* GdSH [P-6m2]: HSE calculated band gap 1.99 eV
* C4Cl4S3 [P-1], +1.5% biaxial strain in the (001) plane, other dimensions held: DFT-LDA calculated smallest direct gap 1.800 eV
* In2BiTe [R-3m, rhombohedral]: r2SCAN+rVV10 reflectance (450 nm) 59 %, reflectance (550 nm) 71 %, reflectance (633 nm) 64 %, reflectance (650 nm) 63 %
* Li3CuTe2 [Ibam, orthorhombic]: HSE calculated least direct gap 2.85 eV, calculated band gap with spin-orbit coupling 2.40 eV, calculated least direct gap with spin-orbit coupling 2.61 eV
* Mg2Ir5B2As [P4/mbm, tetragonal], neutral point defect V_{Mg}: r²SCAN change of the net moment by a vacancy 0.00 μB
* LiTlBi2O6 [R3]: r²SCAN electrons per atom (filled shells, Tl 6s) 0.8, band centre from the valence band top (filled shells, Tl 6s) -6.12 eV, electrons per atom (filled shells, Tl 6p) 0.7, band centre from the valence band top (filled shells, Tl 6p) -3.66 eV, electrons per atom (filled shells, Bi 6s) 1.4, band centre from the valence band top (filled shells, Bi 6s) -8.79 eV
* Ta4C2SiGe [P-6m2]: HSE density of states within about 0.2 eV of the Fermi level 0.268 states/eV per atom, shear modulus (Hill average) 124.3 GPa, Young's modulus (Hill average) 316.6 GPa, elastic constant C11 338.6 GPa, elastic constant C12 163.1 GPa, elastic constant C13 182.2 GPa
* LaxY1−xScO3 (x = 0.5)/CaSnO3 interface on a (001) CaSnO3 substrate: a dielectric-dependent hybrid + spin-orbit coupling hole barrier from the first layer into the second 0.873 eV, calculated first layer's gap 6.349 eV, calculated second layer's gap 4.986 eV